[r²SCAN] NaSrCd2F8 in Pmmm: magnetization = 0.071 T, spin polarization ratio at the Fermi level = -100 %
[r²SCAN] MnNiRhZn in F-43m, cubic: magnetization = 1.02 T, spin polarization ratio at the Fermi level = 7 %
[r²SCAN+rVV10] PbUF7 in P-1, triclinic: magnetization = 0.090 T
[r²SCAN] Ag4MnSe4 in I-42m: magnetization = 0.18 T, spin polarization ratio at the Fermi level = 43 %